{"compound": "CuMnCr4Se8", "space_group": "#216", "method": "r2SCAN meta-GGA", "second-order elastic constant C11 [GPa]": 109, "second-order elastic constant C12 [GPa]": 60.1, "second-order elastic constant C44 [GPa]": 29.2}
{"compound": "Be4H7F", "space_group": "#31", "method": "r2SCAN meta-GGA", "calculated energy gap [eV]": 6.4}
{"compound": "WFeBi2", "space_group": "#143", "method": "r²SCAN+rVV10", "ρ_calc [g/cm3]": 11.04, "decomposition energy (negative if stable) [meV/atom]": 85, "cohesive energy of the solid [eV per atom]": 4.52, "DOS at the Fermi level [per eV per atom]": 0.36}
{"compound": "BaW2O6", "space_group": "#12", "method": "r²SCAN+U shifted to the HSE06 gap", "index of refraction at 589 nm for light polarized 17° from the c-axis": 1.98, "b-axis refractive index at 589 nm": 2.36, "refractive index at 589 nm for light polarized at 20° to a": 2.68}